DFT results

[r2SCAN+rVV10] C16H32O4 (space group P-1): linear pressure coefficient of Eg = -9.2 meV/GPa, calculated dE_g/d ln V = 0.10 eV, calculated slope of the minimum direct gap vs. ln(V/V0) = 0.19 eV, incompressibility K = 11.0 GPa